{"compound": "TiNbN2", "space_group": "No. 10", "method": "PET-OMat-S (machine-learned potential)", "conventional cell volume [Å³]": 124.0, "number of atoms in the cell": 12}
{"compound": "SrO", "space_group": "No. 194", "method": "PBEsol", "conventional cell volume [Å³]": 66.10, "number of atoms in the cell": 4}